First-principles data

PBEsol+DMFT at 600 K with a fixed double counting, paramagnetic run on chromium gallium carbide (space group No. 194), double counting: fixed, bands: pbesol, kelvin: 600 finished: DMFT spectral gap in the paramagnetic state = 0.0 eV, DMFT quasiparticle mass enhancement m*/m_b = 1.60, γ_DMFT per f.u. = 15.3 mJ/(mol K²), largest dynamically screened local magnetic moment along a single axis in the paramagnetic phase (DMFT) = 0.70 Bohr magnetons, largest equal-time local moment along one axis in DMFT = 2.08 Bohr magnetons; vs measured: Cr2GaC (Cr2AlC type, P63/mmc): band gap = 0 eV (a metal, no gap), Sommerfeld coefficient = 20.248 mJ/(mol K²) (specific heat)
PBEsol+DMFT at 600 K with a fixed double counting, paramagnetic run on Ti3P-type Nb3Si (space group No. 86) finished: DMFT spectral gap in the paramagnetic state = 0.0 eV, DMFT quasiparticle mass enhancement m*/m_b = 1.09, γ_DMFT per f.u. = 6.2 mJ/(mol K²), largest equal-time local moment along one axis in DMFT = 1.74 Bohr magnetons, largest dynamically screened local magnetic moment along a single axis in the paramagnetic phase (DMFT) = 0.07 Bohr magnetons; vs measured: band gap = 0 eV (Ti3P type, a metal, no gap); Nb3Si (A15, Pm-3n): Sommerfeld coefficient = 24 mJ/(mol K²)